DFT results

[a thermal average over PBEsol's bands (fitted to HSE06's, with spin-orbit coupling)] cubic CoAsS in P2_13, no. 198: electrons' conductivity mass on HSE06's bands = 2.564 mₑ, holes' conductivity mass on HSE06's bands = 0.404 mₑ